Simulation summary

| Compound | Space group | System | Method | Remark | Result |
|---|---|---|---|---|---|
| CdI2-type SiS2 | P-3m1 | -1% uniaxial strain along [11-20] | BEEF-vdW | - | lowest ω_opt(Γ) (< 0 if imaginary) 225.0 cm⁻¹ |
| H3BOF4 | P-1, No. 2 | - | rVV10 | - | lowest ω_opt(Γ) (< 0 if imaginary) 73.45 cm⁻¹ |
| La2HfO5 | C2/c, No. 15 | - | r2SCAN | - | La 5d orbital occupancy per atom 1.1; La 5d-band center vs. VBM (occupied states) -2.19 eV; La 4f orbital occupancy per atom 0.2; La 4f-band center vs. VBM (occupied states) -1.25 eV; Hf 5d orbital occupancy per atom 1.7; Hf 5d-band center vs. VBM (occupied states) -2.59 eV |
| ScPdLiAl | F-43m, No. 216 | same cell size and shape as ScNiLiAl | r2SCAN | - | density of states N(E) averaged over approximately E_F ± 0.2 eV 0.722 states/eV per atom; mean carrier speed at the Fermi energy 3.323 10⁵ m/s; arithmetic mean of the Voigt and Reuss shear moduli 62.04 GPa; polycrystalline Young's modulus (Hill) 162.3 GPa; elastic constant C11 197.8 GPa; elastic constant C12 112.7 GPa |
| MnNiCu2 | I4/mmm, No. 139 | - | r2SCAN + SOC | - | m_L(Cu) with spins along the c direction 0.007 μ_B; Ni orbital magnetic moment (spin quantization axis along a) 0.024 μ_B; Cu orbital magnetic moment (spin quantization axis along a) 0.006 μ_B |
| KInSe | Cmcm | (001) surface, 13.0 Å film | optB88-vdW | - | surface ionization potential (IP) 3.7 eV |
| V6MnFe5 | Immm, No. 71 | - | r2SCAN | - | heat of formation -0.1 eV per atom |
| ordered SrI1.5Cl0.5 | C2/m, No. 12 | - | r2SCAN+rVV10 | - | volume 40 Å^3/atom |
| BaCrP2O7 | P-1, No. 2 | for T = 600 K | r2SCAN+U | - | lattice thermal conductivity κ_L 1.3 W m⁻¹ K⁻¹; isotope-pure lattice thermal conductivity (LTC) 1.3 W m⁻¹ K⁻¹; polycrystalline lattice thermal conductivity (100 nm grain size) 1.2 W m⁻¹ K⁻¹; lattice thermal diffusivity 0.46 mm²/s; isochoric heat capacity Cv 2.72 MJ/(m³ K); heat-capacity-weighted anharmonic linewidth (% of frequency) 5.6 |
| Ca2Au | Cmce, No. 64 | uniaxial strain ε = -0.5% along [100] | r2SCAN | without LO-TO splitting | highest phonon wavenumber at q = 0 (without LO–TO splitting) 175 cm⁻¹ |
| Rb2GaPu3O12 | C2/m, No. 12 | - | r2SCAN+U | - | shortest Pu–O bond length 1.88 Å; shortest Ga–O bond length 1.91 Å; shortest Rb–O bond length 3.20 Å |
| CaAgSb | Pnma, No. 62 | oxygen at the antimony position, Δμ at the growth limit of lowest defect ΔH_f | r2SCAN with HSE06 band edges | - | defect formation energy of the +1 charge state for E_F at the valence band edge 3.14 eV; defect formation energy of the 0 charge state for E_F at the valence band edge 2.94 eV; defect formation energy of the -1 charge state for E_F at the valence band edge 2.95 eV |